## B20 RuGe (space group P2_13), at 300 K
DFT-r2SCAN results
lattice thermal conductivity: 9.0 W/(m K)
isotopically pure lattice thermal conductivity: 9.3 W/(m K)
lattice thermal conductivity in 100 nm grains: 5.9 W/(m K)
lattice thermal diffusivity: 3.3 mm²/s
isochoric heat capacity: 2.68 MJ/(m³ K)
heat capacity weighted anharmonic linewidth percent of frequency: 0.71

## YVF5 (space group C2/c), at 300 K
r²SCAN+U results
lattice thermal conductivity: 3.8 W/(m K)
isotopically pure lattice thermal conductivity: 3.8 W/(m K)
lattice thermal conductivity in 100 nm grains: 3.1 W/(m K)
lattice thermal diffusivity: 1.6 mm²/s
isochoric heat capacity: 2.35 MJ/(m³ K)
heat capacity weighted anharmonic linewidth percent of frequency: 4.3

## RhY2SbO7 (space group Imma), at 300 K
DFT-r2SCAN results
lattice thermal conductivity (a): 7.5 W/(m K)
lattice thermal conductivity (b): 8.7 W/(m K)
lattice thermal conductivity (c): 8.1 W/(m K)

## TiSe2O6 (space group P2_1/c), at 300 K
DFT-r2SCAN results
lattice thermal conductivity (a): 1.7 W/(m K)
lattice thermal conductivity (b): 1.5 W/(m K)
lattice thermal conductivity (c): 1.1 W/(m K)

## GaCuTeSe (space group R3m), at 300 K
r²SCAN+rVV10 results
remark: metallic, and in good metals electrons carry most of the heat; the lattice part leaves out scattering by electrons, so may be too high
lattice thermal conductivity (a): 6.4 W/(m K)
lattice thermal conductivity (b): 6.4 W/(m K)
lattice thermal conductivity (c): 6.9 W/(m K)

## Fe3OF5 (space group C2/m), at 600 K
r²SCAN+U results
lattice thermal conductivity (a): 3.5 W/(m K)
lattice thermal conductivity (b): 3.1 W/(m K)
lattice thermal conductivity (c): 3.3 W/(m K)

## MgZn3S4 (space group I-42m), at 300 K
DFT-r2SCAN results
lattice thermal conductivity (a): 19 W/(m K)
lattice thermal conductivity (b): 19 W/(m K)
lattice thermal conductivity (c): 19 W/(m K)

## YVF7 (space group P21/c), at 300 K
r²SCAN+U results
lattice thermal conductivity: 2.2 W/(m K)
isotopically pure lattice thermal conductivity: 2.2 W/(m K)
lattice thermal conductivity in 100 nm grains: 1.9 W/(m K)
lattice thermal diffusivity: 0.87 mm²/s
isochoric heat capacity: 2.53 MJ/(m³ K)
heat capacity weighted anharmonic linewidth percent of frequency: 3.7